C₁₂H₁₆CoN₂O₈ (space group Imm2, #44) was studied in r2SCAN+rVV10, where its mean-field ordering temperature equals 11 K, its paramagnetic Curie–Weiss temperature equals -11 K, its spin-wave bandwidth equals 2.0 meV and its spin-wave velocity vsw (maximum) equals 2.1 km/s.
Within r2SCAN meta-GGA, RuCr₅Ta₆ (space group Immm, #71) is found to have a mean-field ordering temperature of 525 K and a paramagnetic Curie–Weiss temperature of 516 K.
V₃MgRb₂F₁₂ (space group C2/m, #12) was studied in r2SCAN meta-GGA, where its mean-field ordering temperature equals 161 K, its paramagnetic Curie–Weiss temperature equals 142 K, its spin-wave bandwidth equals 70 meV, its spin-wave stiffness coefficient equals 26 meV Å² and its exchange stiffness equals 0.26 pJ/m.
C₁₂H₁₂CoN₂O₆V₂ (space group P1̄, #2) was studied in r2SCAN+rVV10, where its mean-field ordering temperature equals 31 K, its paramagnetic Curie–Weiss temperature equals -30 K, its spin-wave bandwidth equals 2.5 meV and its spin-wave velocity vsw (maximum) equals 1.5 km/s.